r²SCAN+U run on KFeO4C (space group Pnma, orthorhombic) finished: average volume per atom = 12.6 Å³/atom
r2SCAN meta-GGA run on La5Ru3Ge2 (space group I213) finished: unscreened Drude plasma frequency ħω_p = 1.70 eV, energy of the lowest plasmon mode = 11.51 eV, αs (opaque sample) = 45 %, visible light transmission (VLT) through a 10 nm film = 19 %, average interband contribution to Im(ε) in the 800–2500 nm range = 33
r²SCAN+U run on tundrite-(Ce) (Na2Ce2TiSiO12C2) finished: DOS effective mass md* of the conduction band = 7.7 mₑ, effective conduction band density of states (300 K) = 5.4e+20 cm^-3, energy separation to the next conduction band of the same spin = 0.01 eV, absolute energy difference between the majority- and minority-spin conduction band edges = 0.02 eV, valence-band density-of-states effective mass = 25 mₑ, 300 K effective density of valence-band states NV = 3.2e+21 cm^-3
r²SCAN+rVV10 run on CrNiTe4 (space group P2/m, monoclinic) finished: largest spin magnetic moment in an atom-centered sphere = 2.98 Bohr magnetons